With r2SCAN+rVV10, we obtain for LiICl<sub>6</sub> (space group C2/m) an energy above hull of 46 meV/atom, a cohesive energy of 2.08 eV/atom, a density of 2.84 g/cm³ and a formation energy with spin-orbit coupling of -0.707 eV/atom.
Calculations on Cs<sub>2</sub>Tl<sub>2</sub>TeSe<sub>2</sub> (space group C2/m) with r2SCAN+rVV10 yield an energy above hull of 65 meV/atom, a cohesive energy of 2.82 eV/atom, a density of 5.54 g/cm³ and a formation energy with spin-orbit coupling of -0.779 eV/atom.